Calculated properties

Formula; Space group; Functional; Volume-specific absorption cross-section σ_abs/V of a small sphere in H₂O (400–700 nm) [μm²/μm³]; Volume-specific absorption cross-section σ_abs/V of a small sphere in H₂O (700–1350 nm) [μm²/μm³]
Ru4MnVSi2; R-3m, #166; r²SCAN; 6.5; 1.9